DFT results

LuOsPd (space group P-1); r2SCAN; unit-cell volume (48 atoms) 852.5 Å³
CdSn2ZnO4 (space group Pm); optB88-vdW; cell volume 127.7 Å³; number of formula units Z 1
InPO4 (space group I41/amd); PET-OMAD-S (machine-learned potential); cell volume (24 atoms) 265.9 Å³
MgSn3As2Br2 (space group R3m); r²SCAN+rVV10; cell volume V (hexagonal axes) 641.0 Å³; number of atoms in the cell 24; volume per atom 26.71 Å³
Be2C (space group Fm-3m); BLYP; cell volume 82.08 Å³; number of atoms in the cell 12
Y3Co3In (space group Cmcm); r2SCAN; unit cell volume (Z = 4) 570.4 Å³
VAg3 (space group I4/mmm); PBEsol (remark: not the ground state); unit cell volume 130.2 Å³; number of atoms in the cell 8; volume per atom 16.28 Å³
C4H4GaI3N2 (space group P-1); rVV10; unit-cell volume 535.9 Å³; number of formula units Z 2
ordered MoSb0.5P0.5 (space group Pmn21); AM05; unit cell volume 131.7 Å³; number of atoms in the cell 8; volume per atom 16.46 Å³
W3Ta2 (space group Fmmm); PET-OMAD-S (machine-learned potential); volume of the unit cell 328.3 Å³; number of formula units Z 4
LiSi2N3 (space group Cmc21); r²SCAN+rVV10; volume of the conventional unit cell (24 atoms) 231.4 Å³; volume per atom 9.640 Å³
PtAgCuAl (space group P42/mmc); PBEsol; unit-cell volume (8 atoms) 113.4 Å³
ordered Ge0.25Si0.75 (space group P-4m2); r2SCAN; unit cell volume (4 atoms) 82.97 Å³
Hf3Rh4Zn (space group R-3m); r2SCAN; conventional cell volume (hexagonal axes, 24 atoms) 391.4 Å³
SrO (space group Pm-3m); r2SCAN; unit cell volume 29.88 Å³; number of formula units Z 1
Li2BeSn (space group F-43m); MS0; volume of the conventional unit cell (16 atoms) 231.5 Å³
TlSe-type In0.5Ga0.5Te; r2SCAN; unit-cell volume (16 atoms) 494.9 Å³; volume per atom 30.93 Å³
BaNa4Y4 (space group I4/mmm); HSE06; conventional cell volume 662.2 Å³; number of atoms in the cell 18
AlBP2 (space group P-4m2); r²SCAN+D3(BJ); unit cell volume (Z = 1) 62.55 Å³; volume per atom 15.64 Å³
Rb2Cu3O4 (space group R-3m); r²SCAN+U+rVV10; volume of the conventional unit cell (hexagonal axes, 27 atoms) 437.9 Å³; volume per atom 16.22 Å³
ReAlB4 (space group P6/mmm); r2SCAN; cell volume 50.91 Å³; number of atoms in the cell 6
LaAuZn (space group P-6m2); r2SCAN; volume of the unit cell (Z = 1) 70.08 Å³; volume per atom 23.36 Å³
Cs2NaBiI6 (space group I4/m); r2SCAN; conventional cell volume (Z = 2) 933.6 Å³
IrAl2 (space group Fm-3m); LDA; unit-cell volume (Z = 4) 196.0 Å³